Q: What does r2SCAN give for cubic Zn4P6N12Se (space group I-43m, no. 217) (remark: signs depend on the cell's orientation)?
A: The piezoelectric stress coefficient e14 is 0.12 C m⁻².

Task: estimate the r2SCAN result for monoclinic Cu2In2TeS3 (space group C2, no. 5) (remark: signs depend on the cell's orientation).
Answer: piezoelectric stress coefficient e34 -0.09 C m⁻² and piezoelectric stress coefficient e36 -0.06 C m⁻²

Q: What does r2SCAN and HSE06 give for monoclinic zinc manganese gallium sulfide ZnMnGa4S8 (space group C2, no. 5) (remark: signs depend on the cell's orientation)?
A: The piezoelectric stress coefficient e14 is 0.01 C m⁻², the piezoelectric stress coefficient e16 is 0.10 C m⁻², the piezoelectric stress coefficient e21 is 0.16 C m⁻², the piezoelectric stress coefficient e22 is 0.00 C m⁻², the piezoelectric stress coefficient e23 is -0.16 C m⁻² and the piezoelectric stress coefficient e25 is -0.02 C m⁻².

Q: What does r2SCAN give for dravite tourmaline NaMg3Al6Si6O18(BO3)3(OH)4 (remark: signs depend on the cell's orientation)?
A: The piezoelectric stress coefficient e15 is -0.26 C m⁻², the piezoelectric stress coefficient e22 is -0.02 C m⁻², the piezoelectric stress coefficient e31 is -0.24 C m⁻² and the piezoelectric stress coefficient e33 is -0.30 C m⁻².

Task: estimate the r2SCAN result for rhombohedral calcium magnesium indium sulfide CaMgIn4S8 (space group R3m, no. 160) (remark: signs depend on the cell's orientation).
Answer: piezoelectric stress coefficient e15 -0.17 C m⁻², piezoelectric stress coefficient e22 0.31 C m⁻², piezoelectric stress coefficient e31 -0.24 C m⁻² and piezoelectric stress coefficient e33 0.49 C m⁻²

Q: What does r2SCAN give for SrGa2O4 (space group P21) (remark: signs depend on the cell's orientation)?
A: The piezoelectric stress coefficient e14 is -0.17 C m⁻², the piezoelectric stress coefficient e16 is -0.11 C m⁻², the piezoelectric stress coefficient e21 is 0.02 C m⁻², the piezoelectric stress coefficient e22 is -1.05 C m⁻², the piezoelectric stress coefficient e23 is -0.29 C m⁻² and the piezoelectric stress coefficient e25 is -0.12 C m⁻².

Task: estimate the r2SCAN+rVV10 and r2SCAN result for monoclinic gallium aluminum antimonide GaAl2Sb3 (space group Cc, no. 9) (remark: signs depend on the cell's orientation).
Answer: piezoelectric stress coefficient e11 0.10 C m⁻², piezoelectric stress coefficient e12 -0.10 C m⁻², piezoelectric stress coefficient e13 0.00 C m⁻², piezoelectric stress coefficient e15 0.07 C m⁻², piezoelectric stress coefficient e24 0.07 C m⁻² and piezoelectric stress coefficient e26 -0.10 C m⁻²

Task: estimate the r2SCAN result for hexagonal PrP3O9·3H2O (space group P-6, no. 174) (remark: signs depend on the cell's orientation).
Answer: piezoelectric stress coefficient e11 -0.18 C m⁻² and piezoelectric stress coefficient e22 0.09 C m⁻²